CdO in Fm-3m | HSE06 (remark: doubtful: it includes the strain energy of another functional's geometry) | ΔE relative to the ZB phase: -34.28 meV per atom